First-principles data

At the r²SCAN+rVV10 level, Cs2NaAlSb2 [Ibam] shows an EFG tensor eigenvalue Vzz for Sb of -14.1 ×10²¹ V/m², a Sb quadrupolar asymmetry parameter ηQ of 0.32, an absolute value of eQV_zz/h at the antimony nucleus of 185 MHz and a highest Sb NQR frequency of 54.4 MHz. At the r²SCAN level, La3MoO6 [C2] shows a volume per atom of 16.7 Å^3/atom.